Simulation summary

When Ni3Zn2Ge (space group Cmmm) is calculated with r2SCAN, the formation energy relative to the convex hull is 29 meV atom⁻¹, the energy of cohesion is 3.69 eV per atom, the density of states at the Fermi energy is 0.49 per eV per atom, the bare Sommerfeld coefficient is 6.90 mJ/(mol K²) and the density is 8.90 g/cc. When BaNbO3 (space group P63/mmc, #194) is calculated with PBEsol+DMFT, the electronic specific heat coefficient is 4.125 mJ/(mol K²). We ran r2SCAN on perite PbBiO2Cl and found that its heat capacity C_v at 50 K is 43.5 J/(mol K), its heat capacity C_v at 100 K is 72.0 J/(mol K), its heat capacity C_v at 200 K is 99.5 J/(mol K), its heat capacity C_v at 298 K is 111.0 J/(mol K), its heat capacity C_v at 600 K is 121.0 J/(mol K) and its heat capacity C_v at 1000 K is 123.5 J/(mol K). When Sc4SiTe3 (space group I4/mmm, #139) is calculated with r2SCAN, the formation energy relative to the convex hull is 55 meV atom⁻¹, the energy of cohesion is 4.64 eV per atom, the density of states at the Fermi energy is 0.47 per eV per atom, the bare Sommerfeld coefficient is 8.88 mJ/(mol K²), the density is 5.02 g/cc and the DFT+SOC formation energy is -1.179 eV per atom. We ran r2SCAN on Ti6Ga2C (space group P-62m, #189) and found that its formation energy relative to the convex hull is 79 meV atom⁻¹, its energy of cohesion is 5.09 eV per atom, its density of states at the Fermi energy is 0.54 per eV per atom, its bare Sommerfeld coefficient is 11.34 mJ/(mol K²) and its density is 5.48 g/cc. We ran r2SCAN on BaIrAl4 (space group Pmma, #51) and found that its formation energy relative to the convex hull is 8 meV atom⁻¹, its energy of cohesion is 4.52 eV per atom, its density of states at the Fermi energy is 0.35 per eV per atom, its bare Sommerfeld coefficient is 4.92 mJ/(mol K²), its density is 5.59 g/cc and its DFT+SOC formation energy is -0.594 eV per atom. When Sr2MnPdO6 (space group R-3, #148) is calculated with r²SCAN+U, the heat capacity C_v at 50 K is 33 J/(mol K), the heat capacity C_v at 100 K is 93 J/(mol K), the heat capacity C_v at 200 K is 169 J/(mol K), the heat capacity C_v at 298 K is 204 J/(mol K), the heat capacity C_v at 600 K is 236 J/(mol K) and the heat capacity C_v at 1000 K is 244 J/(mol K). We ran PBEsol+DMFT on ScIr2Co (space group C2/m, #12) and found that its electronic specific heat coefficient is 21.260 mJ/(mol K²).